Simulation summary

Compound; Symmetry; Method; Cell volume V [Å³]; Number of atoms in the cell
Cd6S4SeTe; P3m1; PBEsol; 318.8; 12